First-principles data

We ran DFT (r2SCAN) on NiAs-type TiSb and found that its phonon-limited resistivity at 300 K along the best direction is 17.76 μΩ cm, its ratio of the highest to the lowest resistivity by direction is 4.09, its phonon-limited resistivity at 77 K by Ziman's formula in r2SCAN is 5.31 μΩ cm, its rise of the phonon-limited resistivity with temperature at 300 K in r2SCAN is 0.37 % per K, its Drude lifetime of the electrons at 300 K in r2SCAN is 16.0 fs and its plasma energy in r2SCAN is 2.92 eV.